We ran r2SCAN on SrPdIn in Pnma and found that its abs(CQ) for In is 138 MHz and its max. NQR freq. (In) is 23.0 MHz. When SnPtS4 in P2/m is calculated with r²SCAN+rVV10, the formation enthalpy is -0.58 eV atom⁻¹. When SrCaAg2As2 in P-3m1 is calculated with r2SCAN, the bulk elastic modulus is 58 GPa. We ran HSE06, of the electrons alone, at long wavelengths on pyrochlore cadmium pyrotantalate and found that its double refraction is 0.000 and its refractive index is 2.171. We ran PBEsol on Pd3Au2In2 in C2/m and found that its formation enthalpy is -0.39 eV atom⁻¹. When Ca2(BO3)Cl in P2_1/c (300 K) is calculated with r2SCAN, the lattice heat conductivity is 3.7 W/m·K, the κL (isotopically pure) is 3.8 W/m·K, the κL at 100 nm grain size is 2.9 W/m·K, the lattice thermal diffusivity is 1.8 mm²/s, the isochoric heat capacity per unit volume is 2.03 MJ/(m³ K) and the heat-capacity-weighted anharmonic phonon linewidth as a percentage of frequency is 1.7. We ran r²SCAN+rVV10 on TlYIn2I6 in R3 and found that its average Bader volume per Tl atom is 33.1 Å3, its average Bader volume per Y atom is 16.1 Å3, its average Bader volume per In atom is 33.8 Å3 and its average Bader volume per I atom is 52.2 Å3. When C10H16Br2N2O2S in P-1 is calculated with r²SCAN+rVV10, the mean Bader charge on carbon atoms is 0.39 e, the mean Bader charge on hydrogen atoms is 0.10 e, the mean Bader charge on oxygen atoms is -1.24 e, the mean Bader charge on nitrogen atoms is -1.27 e, the mean Bader charge on sulfur atoms is 0.38 e and the mean Bader charge on bromine atoms is -0.43 e. We ran r2SCAN on Ca3In2Si3O12 in Ia-3d and found that its bulk elastic modulus is 143 GPa. When a Hf3AlN(001)/RbSmSe2(10-14) junction, coincidence cell 2 is calculated with r²SCAN+rVV10 (remark: this method failed a lab check: work of separation), the ideal work of separation (W_sep) is 1.11 J m-2. We ran r²SCAN+rVV10 on CuAuGeSe3 in Cc and found that its volumetric mass density is 7.00 g/cc, its ΔE vs. competing phases is 48 meV atom⁻¹ and its cohesive energy Ec is 3.55 eV atom⁻¹. When VIr5 in P4/mmm is calculated with r2SCAN, the frequency of the lowest Γ-point optical mode (negative values denote imaginary frequencies) is 75.50 1/cm. When WCl4 in P-1 (at 300 K) is calculated with r²SCAN+U+rVV10, the isochoric heat capacity per unit volume is 1.55 MJ/(m³ K). We ran r²SCAN+rVV10 on ZnInGaTe4 in I-4 and found that its F_vib including zero-point energy at 50 K is 21 meV atom⁻¹, its F_vib including zero-point energy at 100 K is 14 meV atom⁻¹, its F_vib including zero-point energy at 200 K is -14 meV atom⁻¹, its F_vib including zero-point energy at 298 K is -53 meV atom⁻¹, its F_vib including zero-point energy at 600 K is -217 meV atom⁻¹ and its F_vib including zero-point energy at 1000 K is -494 meV atom⁻¹. When K3AgCu2F9 in P-1 is calculated with r²SCAN+U, the electric field gradient Vzz at Ag is -15.2 ×10²¹ V/m², the EFG asymmetry (Ag) is 0.15, the electric field gradient Vzz at Cu is 25.3 ×10²¹ V/m², the EFG asymmetry (Cu) is 0.56, the abs(CQ) for Cu is 135 MHz and the max. NQR freq. (Cu) is 70.8 MHz. We ran r²SCAN+rVV10 on BaIrGeBi in P4/nmm and found that its density of states at the Fermi level with spin-orbit coupling is 0.33 per eV per atom. We ran r2SCAN on K4AgF5 in I4/m and found that its electron effective mass in the ab plane is 0.67 m_0 and its c-axis electron effective mass is 0.62 m_0. We ran PET-OMAD-S+D3(BJ) (machine-learned potential) on an atomically thin sheet of Al2Se5 in C2/m (layer number N = 1) and found that its cleaving energy is 0.50 J m-2. When alpha-AgGaO2 in R-3m is calculated with r2SCAN, the static dielectric constant ε0 is 10.6. We ran r2SCAN on Hf3MoAl8 in R3m and found that its occupation n_5d per Hf atom is 3.2, its normalized first moment of the occupied Hf 5d projected density of states about EF is -2.30 eV, its occupation n_4d per Mo atom is 5.5, its normalized first moment of the occupied Mo 4d projected density of states about EF is -2.14 eV, its occupation n_3p per Al atom is 2.3 and its normalized first moment of the occupied Al 3p projected density of states about EF is -4.41 eV. We ran r2SCAN on Yb2AlSi2 in P4/mbm and found that its bare Drude plasma energy is 2.66 eV, its lowest plasmon frequency is 15.29 eV, its total solar absorptance of an opaque surface is 48 %, its luminous transmittance T_lum for a 10 nm thin film is 29 %, its spectral width of the indefinite-permittivity range is 0.00 eV and its interband ε2 averaged over 800–2500 nm is 31. When La2Rh4Bi3 in Cmce is calculated with r2SCAN, the ωp is 2.41 eV, the rms electron group velocity at EF is 2.69 ×10⁵ m/s, the ρ·λ is 25.4 ×10⁻¹⁶ Ω m², the smallest principal plasma frequency is 2.20 eV, the ωp,max is 2.67 eV and the figure of merit ρλ along the optimal transport axis is 21.5 ×10⁻¹⁶ Ω m². We ran r2SCAN on CaScAsO in Pmma and found that its distance between the nearest scandium and oxygen atoms is 2.05 Å, its distance between the nearest calcium and oxygen atoms is 2.23 Å and its distance between the nearest scandium and arsenic atoms is 2.88 Å. We ran r²SCAN+rVV10 on InSbS2 in R-3m and found that its bare Drude plasma energy is 4.39 eV, its unscreened plasma energy (minimum over polarisation directions) is 1.16 eV, its lowest plasmon frequency is 16.72 eV, its onset of interband transitions is 1.13 eV and its total solar absorptance of an opaque surface is 52 %.